Calculated properties

Compound & Space group & Functional & Result \\
\hline
Re3IrSi4 & R3 & DFT-r2SCAN & unit cell volume (hexagonal axes, 24 atoms) 325.2 Å³ \\
Pt2Cu & I4/mcm, No. 140 & PET-OMat-S (machine-learned potential) & unit cell volume 175.7 Å³; number of atoms in the cell 12 \\
BaGe3 & P6_3/mmc, No. 194 & DFT-PBEsol & unit cell volume (8 atoms) 196.7 Å³ \\
TlGaSe2 & I4/mcm, No. 140 & DFT-r2SCAN & unit cell volume 427.1 Å³; number of atoms in the cell 16; volume per atom 26.70 Å³ \\
rock-salt CsI & - & DFT-PBEsol & unit cell volume 445.2 Å³; number of formula units Z 4 \\
Ni2B3 & P6_3/mmc, No. 194 & DFT-PBEsol & unit cell volume 81.93 Å³; number of formula units Z 2 \\
NbMoN2 & P-3m1, No. 164 & DFT-PBE & unit cell volume 41.88 Å³; number of formula units Z 1 \\
CaHg2Zn2Se5 & I-4m2 & PET-OMAD-S (machine-learned potential) & unit cell volume (20 atoms) 539.2 Å³; volume per atom 26.96 Å³ \\
marcasite FeS2 & - & DFT-PBE & unit cell volume 82.41 Å³; number of formula units Z 2; volume per atom 13.73 Å³ \\
Mn2FePtNi2 & P4mm & DFT-PBEsol & unit cell volume 74.00 Å³; number of formula units Z 1 \\
ZrWSe3Te & P3m1, No. 156 & PBE+D3(BJ) & unit cell volume 135.9 Å³; number of formula units Z 1 \\
NbTiWSi6 & P2, No. 3 & DFT-r2SCAN & unit cell volume 125.3 Å³; number of formula units Z 1 \\